ZnAl2O4 spinel (Fd-3m)
functional: an independent-particle absorption spectrum (r²SCAN, shifted to HSE06's gap)
computed energy of the absorption threshold above the fundamental gap: 0.01 eV
optical birefringence at 589 nm: 0.000
n(589 nm): 1.75
experimental value: refractive index 1.805 (gahnite (spinel), at 589 nm, natural mineral)